* Ba3CaTeSe3 (space group Amm2): DFT-HSE06 unit-cell volume 568.7 Å³, number of formula units Z 2, volume per atom 35.54 Å³
* GeSi4 (space group Imm2): DFT-r2SCAN volume of the conventional unit cell 412.2 Å³, number of formula units Z 4, volume per atom 20.61 Å³
* MgPtSn (space group P-62m): DFT-r2SCAN volume of the unit cell (9 atoms) 172.3 Å³, volume per atom 19.14 Å³
* TaNiSi (space group F-43m): DFT-HSE06 unit-cell volume 177.5 Å³, number of atoms in the cell 12
* HfZrSn2S4Se4 (space group C2/m): PBE+D3(BJ) unit cell volume (24 atoms) 566.6 Å³
* C10H10O4S2 (space group P-1): rVV10 unit cell volume (Z = 1) 255.2 Å³
* ZnGa2STeSe2 (space group P1): MS-B86bl volume of the conventional unit cell 180.3 Å³, number of formula units Z 1
* MgZn2Ga3 (space group Cmmm): DFT-r2SCAN cell volume 199.0 Å³, number of atoms in the cell 12